formula, space group, functional, remark, result
Sn2P2S6, R-3, HSE06, -, calculated smallest valence-to-conduction band separation at the same k-point 2.38 eV; calculated band gap in the presence of spin-orbit coupling 2.07 eV; calculated direct band gap with SOC 2.35 eV
K3Np3HfS8, R-3m, r2SCAN+rVV10, -, calculated smallest valence-to-conduction band separation at the same k-point 0.27 eV
Ho2O2Se, I4/mmm, HSE06, 4f levels left out, calculated smallest valence-to-conduction band separation at the same k-point 3.38 eV; calculated band gap in the presence of spin-orbit coupling 2.91 eV
lead iron oxide (PbFe2O4), P1, HSE06, -, calculated smallest valence-to-conduction band separation at the same k-point 4.18 eV; mass density 5.33 g/cm3; ΔE vs. competing phases 28 meV atom⁻¹